{"compound": "WSTe", "space_group": "R3m", "system": "ε_biax = +2% in the (0001) plane, all other strains zero", "method": "SevenNet-0+D3(BJ) (machine-learned potential)", "lowest optical phonon at the zone centre (negative if imaginary) [cm⁻¹]": 20.55}